La6As3Se2S (C2/m) by r²SCAN+rVV10 -> width of hyperbolic range 0.00 eV, mean interband ε2 from 800 to 2500 nm 0.53
Ga₄Cu₃NiY₂ (P-4m2) by DFT (r2SCAN) -> width of hyperbolic range 0.00 eV, mean interband ε2 from 800 to 2500 nm 33
Pd₂Mg₂La (I4/mmm) by DFT (r2SCAN) -> width of hyperbolic range 0.00 eV, mean interband ε2 from 800 to 2500 nm 43
Al₃Zn₂Ag₃ (P-1) by DFT (r2SCAN) -> width of hyperbolic range 0.00 eV, mean interband ε2 from 800 to 2500 nm 61
Sc6Pd2In (Immm) by DFT (r2SCAN) -> width of hyperbolic range 0.00 eV, mean interband ε2 from 800 to 2500 nm 40
Cu2PtGa (Pmmn) by DFT (r2SCAN) -> width of hyperbolic range 0.00 eV, mean interband ε2 from 800 to 2500 nm 32
Y2PtGa3 (Cm) by DFT (r2SCAN) -> width of hyperbolic range 0.00 eV, mean interband ε2 from 800 to 2500 nm 33
Y2Rh3Ge (R-3m) by DFT (r2SCAN) -> width of hyperbolic range 0.00 eV, mean interband ε2 from 800 to 2500 nm 37
Ca8PdGa2 (C2/m) by DFT (r2SCAN) -> width of hyperbolic range 0.00 eV, mean interband ε2 from 800 to 2500 nm 32
GaZn₂Sc₂ (P4/mbm) by DFT (r2SCAN) -> width of hyperbolic range 0.00 eV, mean interband ε2 from 800 to 2500 nm 28
ZnMo₅Nb₆ (Immm) by DFT (r2SCAN) -> width of hyperbolic range 0.00 eV, mean interband ε2 from 800 to 2500 nm 64
Zn₇Ni₅Ca (Imm2) by DFT (r2SCAN) -> width of hyperbolic range 0.00 eV, mean interband ε2 from 800 to 2500 nm 43
ordered Ba₀.₂₅Ca₀.₇₅Zn (P4/mmm) by DFT (r2SCAN) -> width of hyperbolic range 0.00 eV, mean interband ε2 from 800 to 2500 nm 29
ScMgZr (P4/nmm) by DFT (r2SCAN) -> width of hyperbolic range 0.00 eV, mean interband ε2 from 800 to 2500 nm 43
Cu₂ZrSc₃ (P4mm) by DFT (r2SCAN) -> width of hyperbolic range 0.00 eV, mean interband ε2 from 800 to 2500 nm 39
Ni₂Ta (I4/mmm) by DFT (r2SCAN) -> width of hyperbolic range 0.00 eV, mean interband ε2 from 800 to 2500 nm 12
Ga₂RuMg₈ (C2/m) by DFT (r2SCAN) -> width of hyperbolic range 0.00 eV, mean interband ε2 from 800 to 2500 nm 37
SrLa2Sn9 (P4/mmm) by DFT (r2SCAN) -> width of hyperbolic range 0.00 eV, mean interband ε2 from 800 to 2500 nm 56
Mn₃B₂ (P4/mbm) by DFT (r2SCAN) -> width of hyperbolic range 0.00 eV, mean interband ε2 from 800 to 2500 nm 51
Au₂PdSr₃ (Cmmm) by DFT (r2SCAN) -> width of hyperbolic range 0.00 eV, mean interband ε2 from 800 to 2500 nm 8.9
ScMg3 (P63/mmc) by DFT (r2SCAN) -> width of hyperbolic range 0.00 eV, mean interband ε2 from 800 to 2500 nm 38
Ni8ZnSi2 (Immm) by DFT (r2SCAN) -> width of hyperbolic range 0.00 eV, mean interband ε2 from 800 to 2500 nm 54
AuCuTi₄ (P4/mmm) by DFT (r2SCAN) -> width of hyperbolic range 0.00 eV, mean interband ε2 from 800 to 2500 nm 42
GaRuLa (Pnma) by DFT (r2SCAN) -> width of hyperbolic range 0.00 eV, mean interband ε2 from 800 to 2500 nm 47
Sn₄Ni₅Sr₂ (C2/m) by DFT (r2SCAN) -> width of hyperbolic range 0.00 eV, mean interband ε2 from 800 to 2500 nm 30
Hf₄CS₅ (C2/m) by DFT (r2SCAN) -> width of hyperbolic range 0.53 eV, mean interband ε2 from 800 to 2500 nm 1.4
Pt₂MgCa₈ (C2/m) by DFT (r2SCAN) -> width of hyperbolic range 0.00 eV, mean interband ε2 from 800 to 2500 nm 35
VBa₂Se₅ (Cm) by r²SCAN+rVV10 -> width of hyperbolic range 0.32 eV, mean interband ε2 from 800 to 2500 nm 4.2
ZrHf₂S (Cmcm) by DFT (r2SCAN) -> width of hyperbolic range 0.00 eV, mean interband ε2 from 800 to 2500 nm 40
ScY₃La₄Se₈ (R-3m) by r²SCAN+rVV10 -> width of hyperbolic range 0.00 eV, mean interband ε2 from 800 to 2500 nm 5.8
AlNb₂Ta₈ (P-1) by DFT (r2SCAN) -> width of hyperbolic range 0.00 eV, mean interband ε2 from 800 to 2500 nm 56
Sc₄SrS₆ (Cmcm) by DFT (r2SCAN) -> width of hyperbolic range 0.62 eV, mean interband ε2 from 800 to 2500 nm 7.2